Calculated properties

compound  symmetry  system  theory  remark  result
orthorhombic HfC$_2$N$_4$  Pbcn  -  a fit to the RPA's screening (on r2SCAN's bands)  -  inverse screening length 1.23 Å⁻¹
tetragonal ULi$_3$O$_4$  I4/mmm  (100) slab, 4.4 Å thick film  HSE06 hybrid DFT  -  surface electron affinity (EA) 1.3 eV
CdPd2PtO6  Cmmm  -  r2SCAN meta-GGA  -  plasma frequency ω$_p$ 0.56 eV; rms electron group velocity at E$_F$ 1.19 ×10⁵ m/s; ρλ 225 ×10⁻¹⁶ Ω m²; min. plasma freq. 0.22 eV; plasma frequency along the direction where it is highest 0.87 eV; electrical resistivity times electron mean free path (ρ·λ) for transport along the best axis 111 ×10⁻¹⁶ Ω m²
TiSn3O8  Immm  -  r2SCAN+rVV10  -  modulus of elasticity in shear 101 GPa; Young modulus 262 GPa
La2MnTiS6  P21/c  -  r2SCAN meta-GGA  -  electron occupation of the 5d subshell per lanthanum atom 1.7; electron occupation of the 4f subshell per lanthanum atom 0.2; mean energy of the filled lanthanum 4f states measured from the valence band edge -1.94 eV; electron occupation of the 3d subshell per manganese atom 5.3; mean energy of the filled manganese 3d states measured from the valence band edge -2.83 eV; electron occupation of the 3d subshell per titanium atom 2.6
BAs  -  Al migration by the interstitial mechanism, zinc-blende, charge +1  RPA+ on HSE06's orbitals  In r2SCAN a form with the displaced host atom further from the guest, or the host further rearranged, lies up to 0.7 eV below the lowest compact form; this method missed its lab check  three-dimensional diffusion barrier 0.92 eV
orthorhombic Ti$_2$CaO$_5$  Pbam  nickel-for-titanium substitution (NiTi), 4h site at (0.12, 0.64, 0.5), under the most favorable growth conditions for the defect  r2SCAN with HSE06 band edges  further charges may be stable  ΔE$_f$(q = 0) with the Fermi energy at the VBM 2.02 eV; ΔE$_f$(q = -1) with the Fermi energy at the VBM 3.28 eV; ΔE$_f$(q = -2) with the Fermi energy at the VBM 5.93 eV
Pr(SO4)(OH)  P21/c  at 300 K  r2SCAN meta-GGA  -  median mean free path of heat-carrying phonons 17 nm; median velocity of the phonons responsible for heat conduction 2.9 km/s; median relaxation time of heat-carrying phonons 5.3 ps
orthorhombic Rh$_3$V$_2$Si  Cmmm  -  r2SCAN meta-GGA  -  V/N 13 Å³/atom
cubic CdLa$_2$S$_4$  Fd$\bar{3}$m  -  DFT (PBEsol)  -  compression modulus 59 GPa
SrMg2Si  P4/nmm  -  r2SCAN meta-GGA  -  mean Bader basin volume V$_{Bader}$ of Sr 21.4 Å³; mean Bader basin volume V$_{Bader}$ of Mg 18.2 Å³; mean Bader basin volume V$_{Bader}$ of Si 46.3 Å³
orthorhombic InNi$_2$La  Pmma  (101) slab, La-terminated, with Ni beneath and, on the other side, Ni-terminated, with In beneath  r2SCAN meta-GGA  -  γ$_{avg}$ 1.16 J m⁻²; mean tensile surface stress τ (in-plane average) 1.3 N/m